Calculated properties

r2SCAN+rVV10 run on K2CoVF6 (I4/mmm, No. 139) finished: magnetic moment = 0.00 μB per formula unit
r2SCAN+U+rVV10 run on Zn2FeOCl5 (Pmm2) finished: net moment per formula unit = 0.00 μB
r2SCAN+D4 run on Li3Rh (P6/mmm, No. 191) finished: net moment = 0.57 μB/formula unit
DFT-r2SCAN run on Li2BeGeS4 (C2221) finished: total spin moment = 0.00 μB per formula unit